{"formula": "tetragonal Yb2InGe2", "sg": "No. 127", "xc": "r2SCAN meta-GGA", "wavelength at the reflectance minimum [nm]": 390, "reflectivity at the dip [%]": 46}
{"formula": "trigonal ordered Ba0.5Sr0.5PtGa", "sg": "No. 164", "xc": "r2SCAN meta-GGA", "wavelength at the reflectance minimum [nm]": 400, "reflectivity at the dip [%]": 32}